C1 N1 (No. 58), under uniaxial strain of +0.5% in the [010] direction; GGA-PBEsol; lowest optical phonon at the zone centre (negative if imaginary): 292.1 cm⁻¹
Se3 Si1 Tl2 (No. 2), under biaxial strain of -2.4% in the (001) plane; GGA-PBEsol; lowest optical phonon at the zone centre (negative if imaginary): 25.04 cm⁻¹
Co2 Si2 Ta1 Ti1 (No. 38), -3.6% biaxial strain in (010), no Poisson relaxation; r²SCAN; lowest optical phonon at the zone centre (negative if imaginary): 115.4 cm⁻¹
Ba1 Ge1 Pd1 Si2 (No. 107); r²SCAN; lowest optical phonon at the zone centre (negative if imaginary): 111.1 cm⁻¹
Al2 C2 Ca1 (No. 164); r²SCAN; lowest optical phonon at the zone centre (negative if imaginary): 201.7 cm⁻¹; mean lattice thermal conductivity at 300 K: 29.49 W/(m K); lattice thermal conductivity across the c axis at 300 K: 34.51 W/(m K); lattice thermal conductivity along the c axis at 300 K: 19.45 W/(m K); mean lattice thermal conductivity at 300 K with a single isotope of each element: 30.40 W/(m K)
S3 Se2 Te1 Zr3 (No. 156), -2.4% biaxial strain in (0001), no Poisson relaxation; rVV10; lowest optical phonon at the zone centre (negative if imaginary): 24.57 cm⁻¹
Ag1 Al6 Ir1 Ti1 (No. 99); PET-OMat-S (machine-learned potential); lowest optical phonon at the zone centre (negative if imaginary): 22.96 cm⁻¹
Cs1 I2 K2 O1 Rb1 (No. 107); N12; lowest optical phonon at the zone centre (negative if imaginary): 32.52 cm⁻¹; mean electronic relative permittivity: 2.921; long-wavelength refractive index (mean over directions): 1.709
In1 S3 Y1 (No. 62); r2SCAN+D3(BJ)-ATM; lowest optical phonon at the zone centre (negative if imaginary): -44.56 cm⁻¹; mean electronic relative permittivity: 7.256; long-wavelength refractive index (mean over directions): 2.694
Cr2 V5 Zr1 (No. 139); SevenNet-l3i5 (machine-learned potential); lowest optical phonon at the zone centre (negative if imaginary): -40.21 cm⁻¹
Ba2 Cd2 O1 P2 (No. 139), cell parameters taken from Ba2Sr2P2O; HSE; lowest optical phonon at the zone centre (negative if imaginary): -93.50 cm⁻¹
S3 Ta1 Te1 W1 (No. 156), under uniaxial strain of +1% in the [1-100] direction; r2SCAN+D3(BJ); lowest optical phonon at the zone centre (negative if imaginary): 23.05 cm⁻¹
Bi1 F5 Ge1 (No. 15); SevenNet-0 (machine-learned potential); lowest optical phonon at the zone centre (negative if imaginary): -150.1 cm⁻¹
Cs4 Sb2 Zn1 (No. 166), cell parameters taken from Fr4ZnSb2; HSE; lowest optical phonon at the zone centre (negative if imaginary): 20.35 cm⁻¹
WAs2 (C2/m), -1.2% biaxial strain in the (010) plane; PET-OMat-S (machine-learned potential); lowest optical phonon at the zone centre (negative if imaginary): 124.5 cm⁻¹
ZrTe (P-6m2); r²SCAN; lowest optical phonon at the zone centre (negative if imaginary): 197.8 cm⁻¹
ordered Sn0.25Ge0.75Se0.25Te0.75 (No. 6), under biaxial strain of -1% in the (001) plane; r2SCAN+rVV10; lowest optical phonon at the zone centre (negative if imaginary): 24.43 cm⁻¹
C1 Ge2 Si3 (No. 119), under uniaxial strain of -1.2% in the [110] direction; GGA-PBEsol; lowest optical phonon at the zone centre (negative if imaginary): 81.64 cm⁻¹
Ga1 N1 Sr1 (No. 129); MACE-MPA-0 (machine-learned potential); lowest optical phonon at the zone centre (negative if imaginary): 65.52 cm⁻¹
Ir1 Sb1 U1 (No. 216); GGA-PBEsol; lowest optical phonon at the zone centre (negative if imaginary): 108.7 cm⁻¹
In2 N7 Sc3 Y2 (No. 160), under biaxial strain of -4.5% in the (0001) plane; r²SCAN; lowest optical phonon at the zone centre (negative if imaginary): 67.81 cm⁻¹
Ir1 Na1 S2 (No. 164); HISS; lowest optical phonon at the zone centre (negative if imaginary): 120.6 cm⁻¹
As2 Ga2 In5 P5 (No. 160), 1 GPa; r²SCAN; lowest optical phonon at the zone centre (negative if imaginary): 30.78 cm⁻¹
Ba1 Cu2 La1 Sb2 (No. 164); GGA-PBEsol; lowest optical phonon at the zone centre (negative if imaginary): 73.18 cm⁻¹; resistivity from phonons at 300 K (in the basal plane): 64.69 μΩ cm; resistivity from phonons at 300 K (along c): 870.6 μΩ cm; electron-phonon coupling constant λ: 0.384; electrons' mean free path at 300 K: 3.320 nm
ordered Sc0.6Al0.4N (No. 166), under biaxial strain of +1% in the (0001) plane; CHGNet 0.3.0+D3(BJ) (machine-learned potential); lowest optical phonon at the zone centre (negative if imaginary): 102.0 cm⁻¹
Al1 Ni1 P1 (No. 216); PET-OMat-S (machine-learned potential); lowest optical phonon at the zone centre (negative if imaginary): 247.7 cm⁻¹
C1 Mg1 Y3 (No. 221); vdW-DF-cx; lowest optical phonon at the zone centre (negative if imaginary): 109.3 cm⁻¹
Ca3 Lu2 Ni6 Y1 (No. 65), cell parameters taken from Ca3YLu2Rh6; PET-OMat-S (machine-learned potential); lowest optical phonon at the zone centre (negative if imaginary): 57.36 cm⁻¹
ordered CaMgSi0.5Ge0.5 (No. 26), cell parameters taken from Sr2Mg2SiGe; r²SCAN; lowest optical phonon at the zone centre (negative if imaginary): 94.51 cm⁻¹
Hf1 O4 Si1 (No. 125); GGA-PBEsol; lowest optical phonon at the zone centre (negative if imaginary): 124.9 cm⁻¹; mean electronic relative permittivity: 4.491; long-wavelength refractive index (mean over directions): 2.119; birefringence (extraordinary less ordinary index): -0.065; vs experimental value: Hf1 O4 Si1 (phase not stated): electronic permittivity = 3.8
gamma′-Ni3Al (No. 221), under biaxial strain of +2.4% in the (110) plane; r²SCAN; lowest optical phonon at the zone centre (negative if imaginary): 201.0 cm⁻¹
S1 Se2 Sn6 Te3 (No. 5); SevenNet-l3i5 (machine-learned potential); lowest optical phonon at the zone centre (negative if imaginary): -46.14 cm⁻¹